## LaPtZnAl2 (space group P4/nmm)
r2SCAN results
D(EF): 0.52 per eV per atom

## ScSb(100)/BaWO₄(001) Schottky contact
r2SCAN+rVV10 with HSE06 band edges results
remark: this method failed a lab check: a barrier's change between two metals on one substrate
n-type Schottky barrier: 1.33 eV
p-type Schottky barrier: 4.89 eV

## Ba₃InAs₃ (space group Pnma)
r2SCAN+rVV10 results
theoretical band gap: 0.75 eV

## YIrGa₅ (space group P4/mmm)
PBEsol results
volume: 17.8 A^3/atom

## NaCu₂SiS₂F₃ (space group P2)
HSE06 results
heat of formation: -1.79 eV/atom

## Cu₂Al₂S₃Te (space group C2), Sb_Te, 1 out of 4
LDA results
remark: doubtful: it includes the strain energy of another functional's geometry
substitutional energy: 1.44 eV

## Pb₃CdS₄ (space group C2/m)
PET-OMAD-S (machine-learned potential) results
minimum optical phonon frequency ω_min at the Γ point (imaginary modes negative): 46.47 cm^-1

## NiCu₄ (space group P4₂/m)
r2SCAN results
lattice constant a: 5.656 angstrom
lattice constant c: 7.013 angstrom
crystal density: 9.264 g/cm³
mean distance to the closest neighbouring atom: 2.493 angstrom
shortest bond length from Ni to its first coordination sphere: 2.491 angstrom
d_max from Ni to its first coordination shell: 2.529 angstrom

## La₄Ge₂C (space group Cmce)
r2SCAN results
L* (CIELAB colour): 71
redness (a*): 1
CIE b*: -2
chroma (C*ab): 2

## amorphous HfO2, Cd on Hf's site, mean over sites
HSE06 results
remark: this method missed its lab check; a learned potential made the glass; only 1 of 6 sites gave a value
unrelaxed charge transition level from E_VBM, 0 → -1 in the 0 geometry: 5.48 eV
energy separation from the vertical 0 → -1 level up to the conduction band edge: 0.07 eV

## Zr₃InN (space group Cmcm)
r2SCAN results
zirconium 4d density of states at the Fermi energy per eV per zirconium atom: 0.68
indium 5s density of states at the Fermi energy per eV per indium atom: 0.015
indium 5p density of states at the Fermi energy per eV per indium atom: 0.19
nitrogen 2p density of states at the Fermi energy per eV per nitrogen atom: 0.040

## Ca₂Pd₃Cu (space group R-3m)
r2SCAN results
D(EF): 0.36 per eV per atom